{"compound": "tetragonal CaSc2Pt3", "space_group": "P4/mmm, No. 123", "method": "DFT-PBEsol", "cell volume [Å³]": 110.4, "number of formula units Z": 1, "volume per atom [Å³]": 18.41}
{"compound": "trigonal Cs2NaAlI6", "space_group": "P-3m1, No. 164", "method": "PET-OMat-S (machine-learned potential)", "unit cell volume [Å³]": 472.8, "number of formula units Z": 1}
{"compound": "orthorhombic K2PtBr5", "space_group": "Cmcm, No. 63", "method": "r²SCAN+rVV10", "volume of the conventional unit cell (Z = 4) [Å³]": 1023}
{"compound": "Sr3ThS7", "space_group": "Imm2", "method": "r²SCAN+rVV10", "unit cell volume [Å³]": 562.8, "number of formula units Z": 2}
{"compound": "tetragonal Ca2MnOsO6", "space_group": "I4/m, No. 87", "method": "PBE+U", "volume of the conventional unit cell [Å³]": 245.0, "number of formula units Z": 2}
{"compound": "monoclinic CrZrTe4", "space_group": "P2/m, No. 10", "method": "r²SCAN+rVV10", "cell volume (6 atoms) [Å³]": 171.4}
{"compound": "tetragonal Ba5Ir4As4Br2F4", "space_group": "I4/mmm, No. 139", "method": "r²SCAN+rVV10", "unit-cell volume [Å³]": 823.5, "number of atoms in the cell": 38, "volume per atom [Å³]": 21.67}
{"compound": "orthorhombic zinc germanium nitride", "method": "DFT (r2SCAN)", "cell volume V (16 atoms) [Å³]": 181.5}
{"compound": "rhombohedral Zn5CdS2Se4", "space_group": "R3, No. 146", "method": "DFT (r2SCAN)", "volume of the unit cell (hexagonal axes) [Å³]": 813.0, "number of atoms in the cell": 36, "volume per atom [Å³]": 22.58}
{"compound": "InGa3Sb3As", "space_group": "Cm", "method": "DFT-PBEsol", "unit-cell volume [Å³]": 455.0, "number of formula units Z": 2}
{"compound": "rhombohedral LuIn2GaO6", "space_group": "R3, No. 146", "method": "PET-MAD-S 1.6 (machine-learned potential)", "cell volume V (hexagonal axes, Z = 3) [Å³]": 361.5, "volume per atom [Å³]": 12.05}
{"compound": "cubic MgNiH3", "space_group": "Pm-3m, No. 221", "method": "DFT (r2SCAN)", "cell volume [Å³]": 36.40, "number of atoms in the cell": 5, "volume per atom [Å³]": 7.280}
{"compound": "monoclinic Mn2GeSi", "space_group": "P21, No. 4", "method": "DFT (r2SCAN)", "unit cell volume [Å³]": 101.0, "number of formula units Z": 2}
{"compound": "Mg3Cu2Ag3", "space_group": "C222", "method": "DFT-PBEsol", "cell volume V [Å³]": 254.3, "number of formula units Z": 2}
{"compound": "Ti2Ru2NiCuAl2", "space_group": "P-4m2", "method": "LAK", "volume of the unit cell (Z = 1) [Å³]": 111.4, "volume per atom [Å³]": 13.93}
{"compound": "tetragonal CdHg2MgTe4", "space_group": "I-4, No. 82", "method": "DFT (r2SCAN)", "unit cell volume [Å³]": 559.8, "number of formula units Z": 2}
{"compound": "MgHf2C", "space_group": "R-3m", "method": "DFT (r2SCAN)", "unit cell volume (hexagonal axes) [Å³]": 216.2, "number of atoms in the cell": 12}
{"compound": "cubic Mo6AlIn", "space_group": "Pm-3, No. 200", "method": "SevenNet-l3i5 (machine-learned potential)", "unit cell volume [Å³]": 128.4, "number of formula units Z": 1}
{"compound": "anatase-type tin dioxide", "method": "DFT (r2SCAN)", "conventional cell volume [Å³]": 163.2, "number of atoms in the cell": 12}
{"compound": "hexagonal Zn7Sb", "space_group": "P-6m2, No. 187", "method": "DFT-PBEsol", "unit cell volume [Å³]": 133.1, "number of formula units Z": 1}
{"compound": "YScInN3", "space_group": "P3m1", "method": "DFT-PBEsol", "unit cell volume [Å³]": 75.76, "number of atoms in the cell": 6}
{"compound": "Pb4Hg4Se2Te3S3", "space_group": "Pm", "method": "DFT (r2SCAN)", "unit cell volume [Å³]": 460.6, "number of atoms in the cell": 16}
{"compound": "Ga3Al2As3Sb2", "space_group": "Cm", "method": "hybrid DFT (HSE06)", "conventional cell volume [Å³]": 504.8, "number of formula units Z": 2, "volume per atom [Å³]": 25.24}
{"compound": "Pd2Pt3Te", "space_group": "C2/m", "method": "PET-OMat-S (machine-learned potential)", "unit-cell volume (12 atoms) [Å³]": 200.7, "volume per atom [Å³]": 16.72}
{"compound": "cubic CuFeF6", "space_group": "Pn-3, No. 201", "method": "r²SCAN+U", "unit cell volume [Å³]": 399.4, "number of atoms in the cell": 32}
{"compound": "GaAgTe2", "space_group": "P-421m", "method": "DFT (LDA)", "unit cell volume (Z = 2) [Å³]": 199.9, "volume per atom [Å³]": 24.99}
{"compound": "Sn4SSe3", "space_group": "P4/mmm", "method": "DFT-PBE", "cell volume V (8 atoms) [Å³]": 219.0}
{"compound": "monoclinic Ti2VO5", "space_group": "C2/c, No. 15", "method": "hybrid DFT (HSE06)", "unit-cell volume (32 atoms) [Å³]": 339.2}
{"compound": "rhombohedral Ti2Se3", "space_group": "R-3, No. 148", "method": "DFT (r2SCAN)", "cell volume (hexagonal axes) [Å³]": 615.9, "number of atoms in the cell": 30}
{"compound": "monoclinic Nb2CuRh", "space_group": "C2/m, No. 12", "method": "PET-OMat-S (machine-learned potential)", "unit cell volume [Å³]": 372.5, "number of atoms in the cell": 24, "volume per atom [Å³]": 15.52}
{"compound": "ZrPtGa", "space_group": "P-62c", "method": "DFT-PBE", "unit cell volume (Z = 6) [Å³]": 320.9, "volume per atom [Å³]": 17.83}
{"compound": "KICl2", "space_group": "C2/c", "method": "rMS-RPBEl", "unit cell volume (Z = 4) [Å³]": 749.8}